{"compound": "RhLa", "space_group": "P2₁/m", "method": "r2SCAN", "unit-cell volume (Z = 2) [Å³]": 94.45}
{"compound": "NbTiN₂", "space_group": "I4₁/amd", "method": "PBE", "unit-cell volume [Å³]": 163.5, "number of formula units Z": 4}
{"compound": "SnBa₄Br₁₀", "space_group": "I4/m", "method": "r2SCAN", "unit-cell volume [Å³]": 1111, "number of atoms in the cell": 30}
{"compound": "Sr₂Ba₂Se₃Te", "space_group": "I4/mmm", "method": "PBEsol", "unit-cell volume [Å³]": 553.3, "number of atoms in the cell": 16}
{"compound": "wurtzite gallium phosphide", "space_group": "P6₃mc", "method": "r2SCAN", "unit-cell volume [Å³]": 81.01, "number of formula units Z": 2}
{"compound": "Fe₂BaP₂I₂", "space_group": "Immm", "method": "PBEsol", "remark": "doubtful: the cells may differ in a second way, such as a distortion that only some of them made, so their differences needn't come from the stated change", "unit-cell volume (14 atoms) [Å³]": 366.1}
{"compound": "Fe2Ni2Ir", "space_group": "Pmmm", "method": "r2SCAN", "unit-cell volume [Å³]": 961.6, "number of formula units Z": 16, "volume per atom [Å³]": 12.02}
{"compound": "CrBiS₂", "space_group": "R3̄m", "method": "r2SCAN", "unit-cell volume (hexagonal axes) [Å³]": 263.0, "number of atoms in the cell": 12, "volume per atom [Å³]": 21.92}
{"compound": "Ba3Nb2O7(O2)", "space_group": "Cm", "method": "r2SCAN", "unit-cell volume (28 atoms) [Å³]": 452.2}
{"compound": "CoRu₂MgC", "space_group": "P4/mmm", "method": "PBEsol", "unit-cell volume (5 atoms) [Å³]": 60.21}
{"compound": "Zn2V3F13", "space_group": "R-3m", "method": "r²SCAN+U", "unit-cell volume (hexagonal axes) [Å³]": 1308, "number of atoms in the cell": 54, "volume per atom [Å³]": 24.22}
{"compound": "In₂GeSiO₇", "space_group": "Cm", "method": "SevenNet-l3i5 (machine-learned potential)", "unit-cell volume (Z = 2) [Å³]": 284.0, "volume per atom [Å³]": 12.91}